Computed values

| Crystal | Space group | System | Theory | Remark | Result | experiment |
|---|---|---|---|---|---|---|
| PdSe2 | C2/c, #15 | - | r2SCAN | - | E_above_hull 0.0 meV per atom; energy of cohesion 3.37 eV per atom; mass per unit volume 6.96 g/cm3 | PdSe2 (distorted pyrite-type orthorhombic, Pbca): density 6.77 g/cm³ |
| NiGaGe | R-3m, #166 | - | r2SCAN | - | nickel 3d occupation number per atom 8.9; DOS-weighted average of E − E_F over occupied Ni 3d states -2.47 eV; gallium 4s occupation number per atom 1.1; DOS-weighted average of E − E_F over occupied Ga 4s states -6.91 eV; gallium 4p occupation number per atom 2.1; DOS-weighted average of E − E_F over occupied Ga 4p states -4.25 eV | - |
| Al2SiTe | I-42d | Si vacancy | r2SCAN+rVV10 with HSE06 band edges | further charges may be stable | zero-phonon line for hole capture in charge state -1 1.13 eV; Franck–Condon relaxation energy on hole trapping by the -1 charge state 0.43 eV; average phonon energy for hole capture in charge state -1 19 meV; lower bound on the electron–phonon coupling strength (Huang–Rhys S) for hole capture at defect charge -1 22.4; classical activation barrier to radiationless hole capture at a centre of charge -1 0.29 eV; emission peak energy for radiative hole capture in charge state -1 0.70 eV | - |
| Pt12Zn3Ge | P4/mmm, #123 | - | r2SCAN | - | interband part of Im ε(ω) at a photon energy of 0.5 eV 50; interband part of Im ε(ω) at a photon energy of 0.75 eV 41; interband part of Im ε(ω) at a photon energy of 1 eV 36; interband part of Im ε(ω) at a photon energy of 1.25 eV 32; interband part of Im ε(ω) at a photon energy of 1.5 eV 29; interband part of Im ε(ω) at a photon energy of 2 eV 43 | - |
| CoTeSe2 | C2/m | - | r2SCAN | - | mean Co Bader volume 10.4 Å³; mean Te Bader volume 31.7 Å³; mean Se Bader volume 22.9 Å³ | - |
| Ti2Pt2AlSb | I-42d, #122 | - | HSE06 | - | calculated smallest direct gap 1.46 eV; calculated band gap including spin-orbit coupling 1.37 eV; calculated minimum direct band gap with spin-orbit coupling 1.37 eV | - |
| LaMnFeSi2 | I-4m2, #119 | - | r2SCAN | - | mean atomic volume 18 A^3/atom | - |
| 6H-BaFeO3 | P6_3/mmc, #194 | - | r2SCAN+U | - | Drude plasma energy ħΩ_p 0.86 eV; √⟨v_F²⟩ 1.21 ×10⁵ m/s; bulk resistivity × electron mean free path 95.9 ×10⁻¹⁶ Ω m²; smallest principal plasma frequency 0.32 eV; max. plasma freq. 1.02 eV; resistivity × MFP along the best axis 70.1 ×10⁻¹⁶ Ω m² | - |
| Li2MgZnP2 | I-42d, #122 | - | r2SCAN+rVV10 | - | magnetic moment per atom 0.0 μB/atom | - |
| MgTi2CoIr2Al2 | P-4m2 | - | r2SCAN | metallic, and in good metals electrons carry most of the heat | Pugh's ratio B/G 1.92; v_l 5.78 km s⁻¹; shear wave velocity 3.21 km s⁻¹; Debye-averaged speed of sound 3.57 km s⁻¹; θ_D 438 K; amorphous limit of the lattice thermal conductivity 1.2 W m-1 K-1 | - |
| CaCu3Rh4O12 | Im-3, #204 | - | r2SCAN | - | mass per unit volume 6.87 g/cm3 | - |
| Sr(NO3)2 | Pa-3, #205 | substitutional Y on the Sr site (Y_{Sr}), in equilibrium with the phases into which the crystal would decompose | r2SCAN with HSE06 band edges | - | defect formation energy E^f for a mid-gap Fermi level 2.64 eV | - |